DFT results

Crystal	Symmetry	System	Theory	Resistivity from phonons at 300 K (in the basal plane) [μΩ cm]	Resistivity from phonons at 300 K (along c) [μΩ cm]	Electron-phonon coupling constant λ	Electrons' mean free path at 300 K [nm]
Ti4SnPN2	P-6m2	-	r²SCAN	24.35	85.88	0.421	5.052
Ag3O	P-31m	-	PBEsol	45.13	26.29	0.170	11.56
MgCu	P4/mmm	-	PBEsol	4.135	4.104	0.263	21.32
LaYH4	P4/nmm	2 + 2 superlattice	r²SCAN	20.81	26.77	0.304	7.895